First-principles data

| Compound | Symmetry | Case | Theory | Remark | Result |
|---|---|---|---|---|---|
| Cd3Zn2Al | Cmmm | - | SG4 | - | density of states within about 0.2 eV of the Fermi level 0.298 states/eV per atom |
| RbGdSe₂ | R-3m, rhombohedral | at 600 K | r2SCAN+rVV10 | - | lattice thermal conductivity 1.6 W/(m K); isotopically pure lattice thermal conductivity 1.6 W/(m K); lattice thermal conductivity in 100 nm grains 1.4 W/(m K); lattice thermal diffusivity 1.2 mm²/s; isochoric heat capacity 1.34 MJ/(m³ K); heat capacity weighted anharmonic linewidth percent of frequency 2.8 |
| La4MgZn3 | Pmmm | - | r²SCAN | - | bulk modulus 44 GPa |
| TiFe₄Sn (100) surface | F-43m, cubic | Sn-terminated, with 2 Fe beneath and, on the other side, terminated by 2 Fe, with Ti beneath | r²SCAN | - | mean surface energy 2.06 J/m²; mean tensile surface stress averaged over directions 1.5 N/m |
| Ge₄Se₉ | Pca2₁, orthorhombic | V_Se center, site 4a at 0.15 0.3 0.09 | r2SCAN+rVV10 with HSE06 band edges | further charges may be stable | transition level above valence band (0/-1) 1.71 eV; transition level below conduction band (0/-1) 0.57 eV; transition level above valence band (-1/-2) 1.86 eV; transition level below conduction band (-1/-2) 0.41 eV |
| C₁₈H₁₀Cl₂N₂O₂ | P-1, triclinic | - | r2SCAN+rVV10 | - | shear modulus 8.6 GPa; Young's modulus 22.3 GPa; Poisson ratio 0.30; density 1.72 g/cm³; hydrostatic bulk modulus 15.8 GPa; universal anisotropy index 9.6 |
| C₁₅H₁₇AgN₂O₂S | P-1, triclinic | - | r2SCAN+rVV10 shifted to the HSE06 gap | - | refractive index at long wavelengths 1.77; electronic permittivity 3.14; refractive index at 589 nm 1.81; birefringence at long wavelengths 0.215; birefringence at 589 nm 0.241; Abbe number 25 |
| Pt₂Se₃Te | P3m1, trigonal | - | r2SCAN+D3(BJ) | - | energy of formation -0.42 eV per atom |
| chalcopyrite BeGeP₂ | - | V_P center | r2SCAN with HSE06 band edges | - | transition level above valence band (+1/0) 0.54 eV; transition level below conduction band (+1/0) 1.07 eV; transition level above valence band (0/-1) 1.11 eV; transition level below conduction band (0/-1) 0.51 eV |
| Hf₆PdC₄ | Cmcm, orthorhombic | - | r²SCAN | - | mean Bader charge (Hf) 1.79 e; mean Bader charge (Pd) -2.07 e; mean Bader charge (C) -2.17 e |
| LiGdTe2 | R-3m | - | r2SCAN+rVV10 | - | hole mass (in the ab plane) 1.5 m_e; hole mass (along c) 0.29 m_e |
| K₂NaPbF₈ | P2/m, monoclinic | - | r²SCAN | - | energy of formation -2.42 eV per atom |
| Nb4Ni | Fmmm | at 4 GPa | GGA-PBEsol | - | lowest optical phonon at the zone centre (negative if imaginary) 77.16 cm⁻¹ |
| FeOSe | P21/c | (100) surface, ending in Se over Fe | r²SCAN | - | surface energy 0.26 J/m² |
| GeSi₄C₅ | I-4, tetragonal | - | HSE | - | computed smallest direct gap 2.954 eV |
| Sn₂GeSi | P-4m2, tetragonal | -1.5% biaxial strain in the (001) plane, other dimensions held | r²SCAN | - | mean distance to the nearest neighbour 2.594 Å; shortest distance from Sn to its first shell of neighbours 2.586 Å; longest distance from Sn to its first shell of neighbours 2.617 Å |
| Ccce AuSn₄(001) deposited on R-3m Sb(0001) | - | - | r2SCAN+rVV10 | - | work of separation 0.524 J/m²; shortest distance across 2.96 Å; contact potential 0.0464 eV |
| YLuV₂O₈ | I-4, tetragonal | - | r²SCAN | - | static permittivity 15.8 |
| Cu10Si3 | P-43m | - | r²SCAN | - | shear modulus 66 GPa; Young's modulus 173 GPa |
| SrAcAsSe | R3m, rhombohedral | - | r2SCAN+rVV10 | - | nearest neighbours (Ac–As) 3.10 Å; nearest neighbours (Sr–As) 3.17 Å; nearest neighbours (Sr–Se) 3.21 Å |
| BiIn2Se4 | P4/nnc | - | r2SCAN+rVV10 | - | bulk modulus 22 GPa |
| NiCr₂S₄ | Fd-3m, cubic | - | r2SCAN with spin–orbit coupling | - | orbital moments (spins along a, Ni) 0.108 μB; orbital moments (spins along a, Cr) -0.015 μB |
| Ba4Au | I41/amd | - | r²SCAN | - | field gradient Vzz (Ba) -2.90 ×10²¹ V/m²; quadrupole coupling size (Ba) 16.6 MHz; highest NQR line (Ba) 8.61 MHz |
| Ti3InCN | P-3m1 | - | r²SCAN | - | colour CIELAB (L*) 77; colour CIELAB (a*) 1; colour CIELAB (b*) 1; colour CIELAB (C*) 1 |